Computed values

Q: What does r2SCAN+rVV10 give for Cs2MgZnSb2 [Ibam]?
A: The energy above hull is 28 meV/atom, the cohesive energy is 2.38 eV/atom, the density is 4.88 g/cm³ and the formation energy with spin-orbit coupling is -0.603 eV/atom.

Task: estimate the DFT (r2SCAN) result for Ba2CuTaO6 [Fm-3m].
Answer: energy above hull 36 meV/atom, cohesive energy 5.90 eV/atom, density 7.79 g/cm³ and formation energy with spin-orbit coupling -2.603 eV/atom